When CsRb2Mn3Cl9 (R-3m, No. 166) is calculated with r2SCAN+U+rVV10, the hole mass (in the ab plane) is 4.9 m_e.
When C12H15ClN2O2S (P-1, No. 2) is calculated with r2SCAN+rVV10, the distance to the next valence band is 0.00 eV.